Simulation summary

formula  space group  case  method  remark  result
Ba2CuF6  Cmce  neutral Cu vacancy, 36-atom cell  PBEsol  -  calculated widest gap near the Fermi level 4.729 eV; calculated gap between filled and empty levels 0.000 eV
AuInSe2  P-42_1m  -  r2SCAN+rVV10  -  electron effective mass 1.00 electron masses
Ba3Gd4O9  R3  -  r²SCAN  without LO-TO splitting  highest zone-center phonon 644 cm⁻¹
Y2TeH4  R-3m  -  r²SCAN  without LO-TO splitting  highest zone-center phonon 1133 cm⁻¹
AuIn2Pd5  I4/mmm  -  r²SCAN  -  elastic constant (C11) 228 GPa; elastic constant (C12) 104 GPa; elastic constant (C13) 140 GPa; elastic constant (C33) 199 GPa; elastic constant (C44) 73.7 GPa; elastic constant (C66) 39.7 GPa
PaNS  P4/nmm  -  r²SCAN  -  distance to the next valence band 0.00 eV
Mg4Pd2Ga3  C2/m  -  r²SCAN  -  elastic constant (C46) -16.8 GPa
GeSb2Te4  R3m  Ge_{Sb} center, 3a site at (0, 0, 0.24)  r2SCAN+rVV10 with HSE06 band edges  Its formation energy is below zero at every Fermi level, so either the crystal takes up this defect in bulk, or a competing phase that would limit it isn't listed  transition level above valence band (0/-1) 0.00 eV; transition level below conduction band (0/-1) 0.40 eV
Ba2HfTcO6  Fm-3m  -  r²SCAN  -  sizes of spin moments (with spin-orbit coupling, Tc) 1.66 μB
BaGaLiO3  Cmcm  -  HSE06  -  calculated band gap 4.89 eV
InS2Sc4  Cmcm  -  r²SCAN  -  colour CIELAB (L*) 75; colour CIELAB (a*) 0.00; colour CIELAB (b*) 9; colour CIELAB (C*) 9
η-N2Ti3  -  -  r²SCAN  -  electron phonon coupling lambda 0.33; three lowest branches share of lambda 28 %; superconducting temperature 0.12 K; superconducting temperature anisotropic 0.14 K; superconducting temperature by McMillan's formula 0.14 K; superconducting temperature by Allen and Dynes formula 0.14 K